Calculated properties

At the r2SCAN level, trigonal Ni2PdCuSn4 (space group P-3m1) shows a cell volume V (8 atoms) of 144.9 Å³.
According to r2SCAN, orthorhombic Ti4O (space group Pmmm) has a volume of the conventional unit cell of 211.6 Å³, a number of atoms in the cell of 15 and a volume per atom of 14.11 Å³.
According to PBE+D3(BJ), Janus PtSSe (space group P3m1) has a conventional cell volume of 55.13 Å³ and a number of atoms in the cell of 3.
According to PBEsol, rhombohedral ZnHgAsBr (space group R3m) has a volume of the unit cell (hexagonal axes, Z = 3) of 321.5 Å³.
At the PBEsol+SOC level, HfPdAgGa (space group F-43m) shows a unit cell volume (Z = 4) of 263.2 Å³.
According to r2SCAN, trigonal Ca3Be2TiSi2As6O20 (space group P-3c1) has a cell volume (68 atoms) of 918.0 Å³.
According to r2SCAN, orthorhombic ordered Sn0.25Ge0.75O2 (space group Immm) has a unit-cell volume (24 atoms) of 240.2 Å³ and a volume per atom of 10.01 Å³.
According to SevenNet-l3i5 (machine-learned potential), trigonal PbSn2Se3 (space group P-3m1) has a unit cell volume (6 atoms) of 171.5 Å³ and a volume per atom of 28.59 Å³.
According to HISS, YIn3AlN5 (space group R3m) has a cell volume (hexagonal axes) of 441.4 Å³, a number of atoms in the cell of 30 and a volume per atom of 14.71 Å³.
According to PBEsol+D3(BJ), trigonal Mg3CdO4 (space group P3m1) has a cell volume of 101.2 Å³ and a number of formula units Z of 1.
At the r2SCAN level, hexagonal MoAs (space group P-6m2) shows a unit-cell volume of 32.37 Å³ and a number of atoms in the cell of 2.
According to r2SCAN, rhombohedral MgHg2ZnS4 (space group R3m) has a volume of the unit cell (hexagonal axes, 24 atoms) of 563.0 Å³.
According to PBEsol, PbGe3O8 (space group C2/m) has a conventional cell volume of 251.5 Å³ and a number of formula units Z of 2.
According to r2SCAN+rVV10, trigonal Bi4GeSe7 (space group P-3m1) has a unit cell volume (Z = 1) of 335.4 Å³.
At the r2SCAN+rVV10 level, Bi2PN (space group C2) shows a cell volume (Z = 40) of 4138 Å³.
At the SevenNet-l3i5 (machine-learned potential) level, trigonal SrBi2O6 (space group P-31m) shows a unit cell volume (Z = 1) of 150.6 Å³.
According to r2SCAN, monoclinic AgHfF6 (space group C2/m) has a unit cell volume of 285.8 Å³, a number of atoms in the cell of 16 and a volume per atom of 17.86 Å³.
According to LDA, tetragonal RhAl2 (space group P4/mmm) has a volume of the unit cell (Z = 1) of 48.61 Å³ and a volume per atom of 16.20 Å³.
According to PBE, cubic SrSnO3 (space group Pm-3m) has a unit cell volume (5 atoms) of 68.98 Å³.
At the r2SCAN level, tetragonal InP (space group I-4m2) shows a volume of the conventional unit cell of 103.2 Å³ and a number of atoms in the cell of 4.
At the MACE-MPA-0 (machine-learned potential) level, rhombohedral Fe4CoAl2 (space group R-3m) shows a volume of the unit cell (hexagonal axes, Z = 3) of 250.4 Å³ and a volume per atom of 11.93 Å³.
At the CHGNet 0.3.0 (machine-learned potential) level, tetragonal AgTaO3 shows a cell volume V of 125.4 Å³, a number of formula units Z of 2 and a volume per atom of 12.54 Å³.
At the PBE level, trigonal GaAlSb2 (space group P3m1) shows a unit cell volume of 361.2 Å³ and a number of formula units Z of 3.
At the r2SCAN level, monoclinic AuSnAs2 (space group C2/m) shows a cell volume V of 180.3 Å³, a number of atoms in the cell of 8 and a volume per atom of 22.54 Å³.